Calculated properties

Task: estimate the r2SCAN meta-GGA result for parawollastonite (CaSiO3) [P2_1/c, monoclinic].
Answer: volume of the unit cell (Z = 12) 795.0 Å³